First-principles data

Formula; Space group; Theory; Absorptive part ε_2 of the interband dielectric function averaged from 800 to 2500 nm
Sr2ZrPt7Ge3; I-4m2; r2SCAN; 31
Sc2C; R-3m; r2SCAN; 15
LaScPd2Ge2; P-3m1; r2SCAN; 19
Hf6BBi2; P-62m; r2SCAN; 31
Li4Pr3Ge4; Immm; r2SCAN; 16
Pd3Pt4In2; C2/m; r2SCAN; 46
TiIr3Ga2; P4/mmm; r2SCAN; 19
Ti2Fe3Al; P4/mmm; r2SCAN; 12
Pd3Bi; Pmmn; r2SCAN; 42
PdGeTe; Pca21; r2SCAN; 28
Hf2ZnGa; P4/mmm; r2SCAN; 33
MgNb5Ru6; Immm; r2SCAN; 51
La2Ir3PtAl4; P-4m2; r2SCAN; 32
PdAg2Zn3; P4/mmm; r2SCAN; 19
MoFe2Pt; I-4m2; r2SCAN; 45
ScHf2AuN; P4/mmm; r2SCAN; 14
SrCu3Sb2; C2/m; r2SCAN; 17
Mg2RuIn; Imm2; r2SCAN; 10
Sc2CoNiGa10; P4/mmm; r2SCAN; 29